compound	space group	theory	cell volume V (20 atoms) [Å³]
Fe7CoN2	I4/mmm, #139	HSE06	225.9